DFT results

LiTcF₅ (space group #15) by r2SCAN meta-GGA => energy above hull 19 meV/atom, cohesive energy 4.40 eV/atom, density 3.48 g/cm³